Computed values

## Al5Ga7 (space group C2/m)
DFT (r2SCAN) results
second-order elastic constant C44: 4.3 GPa
second-order elastic constant C55: 4.1 GPa
second-order elastic constant C66: 14.8 GPa
second-order elastic constant C15: -3.3 GPa
second-order elastic constant C25: -1.0 GPa
second-order elastic constant C35: -4.9 GPa

## Si2Y3Zn9 (space group Immm)
DFT (r2SCAN) results
second-order elastic constant C44: 66.2 GPa
second-order elastic constant C55: 61.3 GPa
second-order elastic constant C66: 68.1 GPa

## HgPd (space group P2_13)
DFT (r2SCAN) results
remark: elastically unstable
second-order elastic constant C11: 130 GPa
second-order elastic constant C12: 110 GPa
second-order elastic constant C44: -6.3 GPa

## La5C2Cl9 (space group P-1)
DFT (r2SCAN) results
second-order elastic constant C24: -1.7 GPa
second-order elastic constant C25: -0.6 GPa
second-order elastic constant C26: 0.1 GPa
second-order elastic constant C34: -8.4 GPa
second-order elastic constant C35: -3.7 GPa
second-order elastic constant C36: 0.0 GPa

## Ca2Mg4Zn3 (space group C2/m)
DFT (r2SCAN) results
second-order elastic constant C11: 83.8 GPa
second-order elastic constant C12: 15.5 GPa
second-order elastic constant C13: 22.8 GPa
second-order elastic constant C22: 73.8 GPa
second-order elastic constant C23: 23.7 GPa
second-order elastic constant C33: 59.0 GPa

## Ga3Sn3Y2 (space group Pmmm)
DFT (r2SCAN) results
second-order elastic constant C44: 24.8 GPa
second-order elastic constant C55: 31.7 GPa
second-order elastic constant C66: 41.7 GPa

## BiCuP2Se6 (space group R-3)
r2SCAN+rVV10 results
second-order elastic constant C11: 80.9 GPa
second-order elastic constant C12: 32.2 GPa
second-order elastic constant C13: 9.3 GPa
second-order elastic constant C33: 28.4 GPa
second-order elastic constant C44: 8.6 GPa
second-order elastic constant C14: 0.5 GPa

## HfF4 (space group P42/m)
DFT (r2SCAN) results
second-order elastic constant C11: 266 GPa
second-order elastic constant C12: 46.8 GPa
second-order elastic constant C13: 18.0 GPa
second-order elastic constant C33: 329 GPa
second-order elastic constant C44: 27.7 GPa
second-order elastic constant C66: 76.2 GPa

## GaNiV4 (space group Cmmm)
DFT (r2SCAN) results
second-order elastic constant C11: 277 GPa
second-order elastic constant C12: 115 GPa
second-order elastic constant C13: 176 GPa
second-order elastic constant C22: 351 GPa
second-order elastic constant C23: 126 GPa
second-order elastic constant C33: 268 GPa

## CrMo2S2Se4 (space group Pc)
r2SCAN+rVV10 results
second-order elastic constant C11: 45.0 GPa
second-order elastic constant C12: 15.8 GPa
second-order elastic constant C13: 19.2 GPa
second-order elastic constant C22: 177 GPa
second-order elastic constant C23: 38.3 GPa
second-order elastic constant C33: 170 GPa

## FeGe2LiO6 (space group C2/c)
r2SCAN+U results
second-order elastic constant C46: 25.8 GPa

## CoIrSn4 (space group P4/mmm)
DFT (r2SCAN) results
second-order elastic constant C11: 169 GPa
second-order elastic constant C12: 91.0 GPa
second-order elastic constant C13: 87.7 GPa
second-order elastic constant C33: 186 GPa
second-order elastic constant C44: 36.2 GPa
second-order elastic constant C66: 48.6 GPa

## Ag2Mg5Sc4 (space group P2/m)
DFT (r2SCAN) results
remark: elastically unstable
second-order elastic constant C44: 18.1 GPa
second-order elastic constant C55: 31.3 GPa
second-order elastic constant C66: -0.7 GPa
second-order elastic constant C15: -6.5 GPa
second-order elastic constant C25: 0.3 GPa
second-order elastic constant C35: 4.4 GPa

## AlBa2Sn2 (space group Ibam)
DFT (r2SCAN) results
second-order elastic constant C44: 10.0 GPa
second-order elastic constant C55: 15.7 GPa
second-order elastic constant C66: 11.2 GPa

## Bi2ZnF8 (space group C2/m)
DFT (r2SCAN) results
second-order elastic constant C11: 116 GPa
second-order elastic constant C12: 27.9 GPa
second-order elastic constant C13: 48.9 GPa
second-order elastic constant C22: 191 GPa
second-order elastic constant C23: 62.8 GPa
second-order elastic constant C33: 103 GPa

## Mo5V2W5 (space group C2/m)
DFT (r2SCAN) results
second-order elastic constant C11: 477 GPa
second-order elastic constant C12: 178 GPa
second-order elastic constant C13: 188 GPa
second-order elastic constant C22: 445 GPa
second-order elastic constant C23: 217 GPa
second-order elastic constant C33: 436 GPa

## MgO2V (space group Fd-3m)
r2SCAN+U results
second-order elastic constant C11: 368 GPa
second-order elastic constant C12: 79.6 GPa
second-order elastic constant C44: 103 GPa

## Pt4SiSr2Zn3 (space group P-4m2)
DFT (r2SCAN) results
second-order elastic constant C11: 140 GPa
second-order elastic constant C12: 69.6 GPa
second-order elastic constant C13: 99.9 GPa
second-order elastic constant C33: 145 GPa
second-order elastic constant C44: 35.3 GPa
second-order elastic constant C66: 15.9 GPa

## Cu3V2F12·12H2O (space group P-1)
r2SCAN+U results
second-order elastic constant C11: 55.1 GPa
second-order elastic constant C12: 30.7 GPa
second-order elastic constant C13: 18.3 GPa
second-order elastic constant C22: 79.3 GPa
second-order elastic constant C23: 23.7 GPa
second-order elastic constant C33: 52.4 GPa

## AuCoSe4 (space group P2/m)
DFT (r2SCAN) results
second-order elastic constant C44: 51.4 GPa
second-order elastic constant C55: 28.0 GPa
second-order elastic constant C66: 38.9 GPa
second-order elastic constant C15: 4.4 GPa
second-order elastic constant C25: -20.1 GPa
second-order elastic constant C35: -13.7 GPa

## C24H32CdN4O14S2 (space group P-1)
r2SCAN+rVV10 results
second-order elastic constant C45: -3.7 GPa
second-order elastic constant C46: 10.6 GPa
second-order elastic constant C56: -7.8 GPa

## Bi2O5Sr2 (space group P2_1/c)
DFT (r2SCAN) results
second-order elastic constant C46: -8.4 GPa

## As2LaNi5 (space group Immm)
DFT (r2SCAN) results
second-order elastic constant C44: 27.9 GPa
second-order elastic constant C55: 67.6 GPa
second-order elastic constant C66: 42.5 GPa

## ErAu3Al7 (space group R-3c)
DFT (r2SCAN) results
second-order elastic constant C11: 185 GPa
second-order elastic constant C12: 76.3 GPa
second-order elastic constant C13: 68.7 GPa
second-order elastic constant C33: 244 GPa
second-order elastic constant C44: 82.3 GPa
second-order elastic constant C14: -2.1 GPa